Within r2SCAN meta-GGA, RbN₂ (I4/mmm) is found to have an in-plane ρ0 × λ (⊥ c) of 23.04 10⁻¹⁶ Ω m² and a c-axis resistivity–mean free path product of 10.74 10⁻¹⁶ Ω m². Within r2SCAN meta-GGA, TiMoN (I41md) is found to have an in-plane ρ0 × λ (⊥ c) of 11.96 10⁻¹⁶ Ω m², a c-axis resistivity–mean free path product of 17.63 10⁻¹⁶ Ω m², a νH of 0.305, a polycrystalline longitudinal sound velocity of 7.054 km/s, a vt (polycrystal) of 3.734 km/s and an elastic-constant Debye temperature TD of 543.2 K. AlB2-type NbB2 (P6/mmm) (+1% uniaxial strain along [0001], other dimensions held) was studied in r2SCAN meta-GGA, where its in-plane ρ0 × λ (⊥ c) equals 6.025 10⁻¹⁶ Ω m², its c-axis resistivity–mean free path product equals 5.942 10⁻¹⁶ Ω m², its strain energy equals 1.197 meV atom⁻¹ and its uniaxial stress (tension positive) equals 4.257 GPa. Within r2SCAN meta-GGA, hcp elemental silver (P6₃/mmc) is found to have an in-plane ρ0 × λ (⊥ c) of 8.235 10⁻¹⁶ Ω m² and a c-axis resistivity–mean free path product of 8.839 10⁻¹⁶ Ω m². TiTaCN (P4/mmm) (on the lattice of TiHfCN) was studied in DFT (PBEsol), where its in-plane ρ0 × λ (⊥ c) equals 7.399 10⁻¹⁶ Ω m² and its c-axis resistivity–mean free path product equals 7.212 10⁻¹⁶ Ω m². NiAs-type PtSn was studied in DFT (PBEsol), where its in-plane ρ0 × λ (⊥ c) equals 8.576 10⁻¹⁶ Ω m² and its c-axis resistivity–mean free path product equals 16.05 10⁻¹⁶ Ω m². hexagonal close-packed zinc metal (at 5 GPa) was studied in r2SCAN meta-GGA, where its in-plane ρ0 × λ (⊥ c) equals 10.63 10⁻¹⁶ Ω m² and its c-axis resistivity–mean free path product equals 7.296 10⁻¹⁶ Ω m². Within DFT (PBEsol), sudburyite (palladium monoantimonide) is found to have an in-plane ρ0 × λ (⊥ c) of 10.04 10⁻¹⁶ Ω m² and a c-axis resistivity–mean free path product of 10.35 10⁻¹⁶ Ω m².